r2SCAN+U predicts that Rh2W3O12 [R-3] has a magnetic moment of 0.00 μB per formula unit. r²SCAN gives Ce2HfO5 [C2/c] (remark: the magnetic order is undecided) a magnetic moment of 2.0 μB per formula unit. MS2 gives BaMg3Ga2 [C2/m] a net moment m per formula unit of 0.00 Bohr magnetons. r2SCAN+U gives AlCrO3 [R-3] a total spin moment per formula unit of 0.00 μB. r²SCAN gives Zr2Hg3Cd3 [R-3m] a magnetic moment per formula unit of 0.00 μB. HSE06 predicts that CoNiGa2 [P4/mmm] has a magnetic moment of 1.54 μB/formula unit. r²SCAN predicts that Y5GaSiS3 [Cm] has a magnetic moment of 0.00 μB/formula unit. r2SCAN+rVV10 gives 1T-CrTe2 [P-3m1] a total magnetic moment of 2.56 μB/formula unit.